Computed values

With DFT (r2SCAN), we obtain for La3NbN4 (Pmn21, no. 31) a first-neighbor distance r(Nb–N) of 1.93 Å and a first-neighbor distance r(La–N) of 2.39 Å.

With rMS-RPBEl, we obtain for neutral antisite Al on the P sublattice (Al_P) (next to 4 In) in In6AlP2As5 (Cm, no. 8) (42-atom cell, from the pure elements) (remark: doubtful: it includes the strain energy of another functional's geometry) a defect formation enthalpy ΔHf of 2.62 eV.

When Co2B2O5 (P-1) is measured, the refractive index is 1.82 (at 589 nm, least principal value). Calculations on cobalt pyroborate (Co2B2O5) (P-1, no. 2) with r2SCAN+U shifted to the HSE06 gap yield a n∞ of 1.78, a high-frequency relative permittivity of 3.15, a refractive index at 589 nm of 1.80, a double refraction at long wavelengths of 0.084, a refractive-index anisotropy at 589 nm of 0.089 and a νd of 49.

With DFT (r2SCAN), we obtain for Ca3Au2Si3 (Cmcm, no. 63) a total DOS at the Fermi energy calculated with SOC of 0.34 per eV per atom.

With DFT (r2SCAN), we obtain for Pb2OSe (I-42d, no. 122) a CBM effective mass of 0.36 m₀.

With r2SCAN+rVV10 shifted to the HSE06 gap, we obtain for C13H14BrNO3 (C2, no. 5) a n∞ of 1.69, a high-frequency relative permittivity of 2.87, a refractive index at 589 nm of 1.72, a double refraction at long wavelengths of 0.076, a refractive-index anisotropy at 589 nm of 0.086 and a νd of 36.

With DFT (r2SCAN), we obtain for ordered MgTe0.75Se0.25 (P-4m2, no. 115) an average volume per atom of 31.8 Å³ per atom.

With DFT (r2SCAN), we obtain for Zn2SnPbSb4 (I-4, no. 82) (at 3 GPa) a volume change of -5.652 %.

With DFT (r2SCAN), we obtain for ScRh2Al (Fm-3m, no. 225) a TCR at 300 K of 0.39 % per K, a resistivity ρ at T = 77 K of 0.85 μΩ·cm, a 300 K resistivity of a 8 nm line along the most conductive of the three axes of 60 μΩ·cm, a current-weighted carrier mean free path ℓ (300 K) of 57 nm, a τ_Drude (300 K) of 85 fs and a carrier thermal conductivity at 300 K according to the Wiedemann–Franz law of 99 W/mK.

Calculations on VRh4Pt (Cmmm, no. 65) with DFT (r2SCAN) yield a ħω_p of 5.32 eV, a root-mean-square Fermi velocity of 4.73 ×10⁵ m/s, a ρ0 × λ of 8.72 ×10⁻¹⁶ Ω m², a lowest free-carrier plasma energy of 4.35 eV, a plasma frequency along the direction where it is highest of 6.18 eV and a ρλ product along the best axis of 6.49 ×10⁻¹⁶ Ω m².

Calculations on the (20-1) surface of Hf4SbN4Te (P2/m) with DFT (r2SCAN) yield a work function φ of 4.76 eV.

Calculations on CdIrF6 (R-3, no. 148) with r2SCAN+SOC yield a magnetic anisotropy energy density of -20.5 MJ/m³, an E_MAE of -14 meV per magnetic atom and a spin-only saturation magnetization μ₀M_s of 0.10 T.

Calculations on Cs2Zn3O4 (Ibam) with DFT (r2SCAN) yield an rms displacement of Cs along the a axis at 298 K of 0.141 Å, a Cs rms displacement from equilibrium along b, ⟨u_b²⟩^(1/2), at 298 K of 0.137 Å, an rms displacement of Cs along c at 298 K of 0.136 Å, an rms displacement of Zn along the a axis at 298 K of 0.090 Å, a Zn rms displacement from equilibrium along b, ⟨u_b²⟩^(1/2), at 298 K of 0.099 Å and an rms displacement of Zn along c at 298 K of 0.109 Å.

Calculations on Sr2PtBr8 (C2/m, no. 12) with r2SCAN+rVV10 yield a first-neighbor distance r(Pt–Br) of 2.47 Å and a first-neighbor distance r(Sr–Br) of 2.94 Å.

With r2SCAN+rVV10, we obtain for Fd-3m TiW(110) [bcc (110)] on F-43m GaN(110) (remark: this method failed a lab check: work of separation) an interfacial work of separation of 3.85 J/m^2.

With r2SCAN with HSE06 band edges, we obtain for a substitutional Br atom (Br_C) in carbon (C) (Fd-3m, no. 227) a charge-state transition level (0/-1) referenced to the VBM of 4.12 eV and a charge-state transition level (0/-1) under the CBM of 1.19 eV.

Calculations on Mn3Zn11 (Immm, no. 71) with DFT (r2SCAN) yield an elastic modulus c44 of 47.7 GPa, an elastic modulus c55 of 56.5 GPa and an elastic modulus c66 of 57.9 GPa.

With DFT (r2SCAN), we obtain for YAu7Ga5 (Imm2, no. 44) an unscreened Drude plasma energy of 4.23 eV, a lowest of the three principal unscreened plasma energies of 3.67 eV, a position of the lowest plasmon resonance of 11.99 eV, a Q_LSP (−ε′/ε″) at 633 nm of 0.90, a solar absorptance at zero transmittance of 26 % and a T_vis of a 10 nm film of 20 %.

Calculations on Na3PaNp3S8 (R-3m, no. 166) with DFT (r2SCAN) yield a Pa atomic magnetic moment μ(Pa) of 0.96 μ_B and a Np atomic magnetic moment μ(Np) of 3.65 μ_B.

With Stillinger-Weber (force field), we obtain for ordered Hg0.75Zn0.25S (Cm, no. 8) a minimum optical phonon frequency ω_min at the Γ point (imaginary modes negative) of 54.42 cm-1.

With r2SCAN with HSE06 band edges, we obtain for antisite Zr on the La sublattice (Zr_La) in La4Zr3O12 (P1, no. 1) (site 1a at 0.56 0.09 0.26, in the growth that favours it most) an E_form (EF at midgap) of -1.06 eV.

With r2SCAN+U shifted to the HSE06 gap, we obtain for Fe3Si2O8 (P21/c, no. 14) a calculated optical absorption onset relative to Eg of 0.08 eV, a photon energy at which the direct absorption coefficient reaches 10 μm⁻¹ of 3.00 eV, a coefficient of direct absorption for 589 nm light of 0.55 per μm and an ideal PCE at 0.5 μm absorber thickness (direct transitions only) of 9.5 %.

Calculations on Rb2K3InPb8 (R-3m, no. 166) with DFT (r2SCAN) yield an energy above the convex hull of 5 meV per atom, a cohesion energy of 2.38 eV/atom, a D_calc of 6.25 g cm⁻³ and a ΔHf (incl. SOC) of -0.336 eV/atom.

Calculations on ordered Hf2Zr0.5Ti0.5N (Cmmm, no. 65) (1 + 1 superlattice) with r2SCAN+SOC (remark: doubtful: it includes the strain energy of another functional's geometry) yield a formation energy per atom of -0.97 eV/atom.